DFT results

amorphous HfAl2O5, interstitial K, mean over sites by r2SCAN (remark: the same calculation in HSE06 failed its lab check; a learned potential made the glass) → transition level above valence band (+1/0) 4.20 eV
CuAu-ordered GaAlN2 in P-4m2, N vacancy by HSE06 → transition level above valence band (0/-1) 4.01 eV, transition level below conduction band (0/-1) 0.16 eV
RbTmO2 in R-3m, Rb on Tm's site by r2SCAN with HSE06 band edges (remark: further charges may be stable; 4f levels left out) → transition level above valence band (-1/-2) 1.74 eV, transition level below conduction band (-1/-2) 3.42 eV
β-gallia in No. 12, zinc–germanium complex (Zn_Ga–Ge_Ga) by PBE0 → transition level above valence band (+2/+1) 0.67 eV, transition level above valence band (+1/0) 1.09 eV
Mg2Si2AsP3 in No. 5, arsenic vacancy defect by HSE06 → transition level above valence band (+3/+2) 0.35 eV, transition level below conduction band (+3/+2) 1.59 eV, transition level above valence band (+2/+1) 0.41 eV, transition level below conduction band (+2/+1) 1.52 eV, transition level above valence band (+1/0) 0.92 eV, transition level below conduction band (+1/0) 1.01 eV
α-quartz silicon dioxide, nitrogen–carbon complex (N_O–C_O) by HSE06 (remark: C_O–N_O(-1) has rearranged away from the named sites; C_O–N_O(-1) may not be converged; C_O–N_O(-3) may not be converged) → transition level above valence band (-1/-3) 6.61 eV, transition level below conduction band (-1/-3) 1.17 eV
titanite-type CaGe2O5 in No. 15, germanium vacancy defect, reduced coordinates (0, 0.69, 0.25), position 4e by HSE06 (remark: further charges may be stable) → transition level above valence band (0/-2) 2.47 eV, transition level below conduction band (0/-2) 2.15 eV, transition level above valence band (-2/-4) 3.10 eV, transition level below conduction band (-2/-4) 1.53 eV
SrLuCuS3 in Cmcm, S vacancy, site 8f at 0 0.37 0.56 by DD-RSH-CAM (remark: further charges may be stable) → transition level above valence band (+2/+1) 1.47 eV, transition level below conduction band (+2/+1) 1.32 eV, transition level above valence band (+1/0) 1.88 eV, transition level below conduction band (+1/0) 0.91 eV
Cu2MoSe4 in No. 111, copper vacancy defect by r2SCAN+rVV10 with HSE06 band edges → transition level above valence band (0/-1) 0.14 eV, transition level below conduction band (0/-1) 1.21 eV
YInF6 in No. 225, sulfur replacing fluorine by HSE06 (remark: further charges may be stable) → transition level above valence band (+3/+1) 2.32 eV, transition level below conduction band (+3/+1) 5.97 eV, transition level above valence band (+1/0) 3.86 eV, transition level below conduction band (+1/0) 4.43 eV, transition level above valence band (0/-1) 5.14 eV, transition level below conduction band (0/-1) 3.16 eV
AgMg2AlTe4 in I-42m, Be on Al's site by HSE06 → transition level above valence band (0/-1) 0.26 eV, transition level below conduction band (0/-1) 2.41 eV
hexagonal lanthanum(III) oxide, aluminum replacing lanthanum by r2SCAN → transition level above valence band (+1/0) 0.08 eV, transition level above valence band (0/-1) 4.05 eV
rutile stannic oxide, boron replacing tin by DD-RSH-CAM → transition level above valence band (+3/+2) 1.58 eV, transition level below conduction band (+3/+2) 2.57 eV, transition level above valence band (+2/0) 2.09 eV, transition level below conduction band (+2/0) 2.06 eV, transition level above valence band (0/-1) 2.75 eV, transition level below conduction band (0/-1) 1.40 eV
BaSi7N10 in Pc, N vacancy, site 2a at 0.22 0.16 0.34 by DD-RSH-CAM (remark: further charges may be stable) → transition level above valence band (-1/-2) 5.54 eV, transition level below conduction band (-1/-2) 0.77 eV, transition level above valence band (-2/-3) 5.56 eV, transition level below conduction band (-2/-3) 0.75 eV
CdIn2GeAs4 in I-42m, Sn on In's site by DD-RSH-CAM → transition level above valence band (+1/0) 0.54 eV, transition level below conduction band (+1/0) 0.00 eV
HgCd2Se3 in No. 9, selenium-on-mercury antisite by DD-RSH-CAM (remark: further charges may be stable) → transition level above valence band (+2/+1) 0.32 eV, transition level below conduction band (+2/+1) 0.96 eV, transition level above valence band (+1/0) 0.55 eV, transition level below conduction band (+1/0) 0.73 eV
monoclinic germanium phosphide in No. 12, silicon replacing phosphorus, lattice site 4i, frac. coords [0.34, 0, 0.32] by DD-RSH-CAM → transition level above valence band (0/-1) 0.04 eV, transition level below conduction band (0/-1) 1.09 eV
Ag2CuPSe4 in I-4, Ag vacancy, site 2c at 0 0.5 0.25 by r2SCAN with HSE06 band edges → transition level above valence band (0/-1) 0.06 eV, transition level below conduction band (0/-1) 1.22 eV
podlesnoite (BaCa2(CO3)2F2), hydrogen interstitial by r2SCAN with HSE06 band edges → transition level above valence band (+1/-1) 3.76 eV, transition level below conduction band (+1/-1) 3.02 eV
Mg2GeS4 in No. 62, lithium replacing magnesium, Wyckoff site 4c, atomic coordinates 0.23, 0.25, 0.5 by HSE06 → transition level above valence band (+1/-1) 0.76 eV, transition level below conduction band (+1/-1) 2.74 eV
InGeS3 in No. 162, indium vacancy defect by HSE06 (remark: further charges may be stable) → transition level above valence band (-2/-3) 1.39 eV, transition level below conduction band (-2/-3) 0.52 eV
BaSbO(BO3) in No. 62, nitrogen replacing oxygen, 8d site (0.21, 0.51, 0.39) by HSE06 → transition level above valence band (+1/0) 1.07 eV, transition level below conduction band (+1/0) 3.76 eV, transition level above valence band (0/-1) 1.39 eV, transition level below conduction band (0/-1) 3.45 eV
ilmenite-type CuVO3 in R-3, interstitial O by r2SCAN with HSE06 band edges → transition level above valence band (0/-2) 0.62 eV, transition level below conduction band (0/-2) 0.84 eV
amorphous O66.67Zr16.67Si16.67, native oxygen interstitial, mean value for the sites sampled by HSE06 (remark: this method failed its lab check; a learned potential made the glass) → transition level above valence band (0/-2) 2.15 eV, transition level below conduction band (0/-2) 3.42 eV
HgCd7Te8 in No. 216, tellurium-on-cadmium antisite, Wyckoff site 24g, x = 0.0, y = 0.25, z = 0.25 by r2SCAN+rVV10 with HSE06 band edges (remark: further charges may be stable) → transition level above valence band (+2/+1) 0.19 eV, transition level below conduction band (+2/+1) 1.09 eV, transition level above valence band (+1/0) 0.43 eV, transition level below conduction band (+1/0) 0.85 eV
Ta2PdS6 in C2/m, Pr on Pd's site by r2SCAN+rVV10 with HSE06 band edges (remark: 4f levels left out) → transition level above valence band (+1/0) 0.29 eV, transition level below conduction band (+1/0) 0.02 eV
Ba5Ta4O15 in P-3m1, Ti on Ta's site, site 2d at 1/3 2/3 0.9 by HSE06 → transition level above valence band (-1/-2) 3.82 eV, transition level below conduction band (-1/-2) 0.71 eV
MgCd4Te5 in R3m, interstitial H by DD-RSH-CAM → transition level above valence band (+1/-1) 1.32 eV, transition level below conduction band (+1/-1) 0.91 eV
cristobalite-like GeSe2 in I-42d, Ga on Ge's site by r2SCAN+rVV10 with HSE06 band edges → transition level above valence band (0/-1) 0.41 eV, transition level below conduction band (0/-1) 1.96 eV
Lu3ScO6 in No. 148, native lutetium interstitial by DD-RSH-CAM → transition level above valence band (+3/+2) 4.91 eV, transition level below conduction band (+3/+2) 2.40 eV, transition level above valence band (+2/+1) 5.38 eV, transition level below conduction band (+2/+1) 1.93 eV, transition level above valence band (+1/0) 6.64 eV, transition level below conduction band (+1/0) 0.68 eV
barium diselenide in No. 15, fluorine replacing selenium by DD-RSH-CAM → transition level above valence band (+1/0) 0.65 eV, transition level below conduction band (+1/0) 1.35 eV, transition level above valence band (0/-1) 0.89 eV, transition level below conduction band (0/-1) 1.11 eV
orthorhombic barium fluoride, yttrium replacing barium by r2SCAN with HSE06 band edges → transition level above valence band (+1/0) 8.23 eV, transition level below conduction band (+1/0) 0.89 eV, transition level above valence band (0/-1) 8.40 eV, transition level below conduction band (0/-1) 0.72 eV